DFT results

Task: estimate the HSE06, with r2SCAN's spin-orbit correction result for monoclinic ZrSi2O6 (C2/c, #15) (wavelength: 248, thickness: 2000, diameter: 50, bias: 3, gap: HSE06, bands: semilocal, hole mobility: 70) (remark: with an input set by hand).
Answer: calculated band gap energy Eg of the photodiode material 6.79 eV

Task: estimate the HSE06, with r2SCAN's spin-orbit correction result for rhombohedral InSiTe3 (R-3, #148) (wavelength: 980, thickness: 1500, diameter: 20, bias: 2, gap: HSE06, bands: hse06).
Answer: calculated band gap energy Eg of the photodiode material 1.15 eV

Q: What does HSE06, with r2SCAN's spin-orbit correction give for KAgO (I4/mmm)?
A: The calculated band gap energy Eg of the photodiode material is 2.89 eV.

Task: estimate the HSE06, with r2SCAN's spin-orbit correction result for triclinic CeHf7O16 (P1, #1).
Answer: calculated band gap energy Eg of the photodiode material 3.74 eV

Task: estimate the HSE06, with r2SCAN's spin-orbit correction result for Ba2GeP2N6 (C2221) (wavelength: 248, thickness: 2000, diameter: 50, bias: 3, gap: HSE06, bands: semilocal).
Answer: calculated band gap energy Eg of the photodiode material 4.53 eV